Calculated properties

formula, symmetry, functional, result
Ti2Cu3Ru, Cmmm, DFT (PBEsol), volume of the conventional unit cell (Z = 2) 157.6 Å³
weberite-type Ca2Sb2O7, -, DFT (r2SCAN), unit-cell volume 559.7 Å³; number of atoms in the cell 44